DFT results

crystal; symmetry; theory; result
Zr2Nb2C3; C2/m; DFT (r2SCAN); "cell volume V 193.2 Å³; number of atoms in the cell 14"
V4AuCuC2; P-6m2; PET-OMAD-S (machine-learned potential); "volume of the unit cell 92.63 Å³; number of atoms in the cell 8; volume per atom 11.58 Å³"
Zn2SnGeN4; I-4; PET-OMat-S+D3(BJ) (machine-learned potential); unit cell volume (16 atoms) 200.1 Å³
Al2NP; Pmm2; optB86b-vdW; "conventional cell volume (Z = 3) 176.6 Å³; volume per atom 14.71 Å³"
Ni2Ge3O8; R-3m; r²SCAN+U; unit-cell volume (hexagonal axes, Z = 3) 421.2 Å³
Pt4Ni2Ge3; Amm2; DFT-PBE; unit cell volume (Z = 2) 263.1 Å³
PbGe3S4; Pm; r²SCAN+rVV10; unit-cell volume (8 atoms) 176.7 Å³
LaTa5N4; C2/m; DFT (r2SCAN); unit-cell volume (Z = 4) 546.8 Å³
LiMgH3; R3c; mBEEF; "unit cell volume (hexagonal axes) 281.1 Å³; number of formula units Z 6"
Ba2GaSbO6; Fm-3m; PET-MAD-S 1.6 (machine-learned potential); conventional cell volume (40 atoms) 524.2 Å³
SrEuSi4; I-4m2; SevenNet-l3i5 (machine-learned potential); "cell volume V 262.8 Å³; number of formula units Z 2"
GdCuGe; P6_3/mmc; DFT (r2SCAN); "cell volume 117.5 Å³; number of atoms in the cell 6"
GaIn4P4As; R3m; DFT-PBEsol; "conventional cell volume (hexagonal axes) 745.9 Å³; number of formula units Z 3"
Si8Ge7C; F-43m; DFT-PBEsol; volume of the unit cell (Z = 4) 1267 Å³
Cu3Ge4O10(OH)2; P-1; r²SCAN+U+rVV10; unit cell volume (Z = 2) 473.3 Å³
Li7Al; P-1; DFT (LDA); "cell volume V (Z = 1) 137.7 Å³; volume per atom 17.21 Å³"
PbS (lead sulfide); R3m; HISS; "unit-cell volume (hexagonal axes, 18 atoms) 569.2 Å³; volume per atom 31.62 Å³"
MgZn2S3; I-4m2; MACE-MPA-0 (machine-learned potential); "volume of the conventional unit cell 254.0 Å³; number of atoms in the cell 12"
rock-salt gallium antimonide; -; DFT (LDA); "volume of the unit cell 179.7 Å³; number of formula units Z 4; volume per atom 22.46 Å³"
TcSe3O4; Pm; r²SCAN+rVV10; cell volume V (16 atoms) 326.7 Å³
In3GaPAs3; Pm; DFT-PBE; unit cell volume (8 atoms) 218.5 Å³
LiMgSb; P6_3mc; DFT (r2SCAN); "conventional cell volume 146.3 Å³; number of atoms in the cell 6"
CuSiP2; I-42d; DFT-PBEsol; "unit cell volume (16 atoms) 280.0 Å³; volume per atom 17.50 Å³"
HfTiO4 (hafnium titanate); Pc; DFT-PBE; conventional cell volume (12 atoms) 132.2 Å³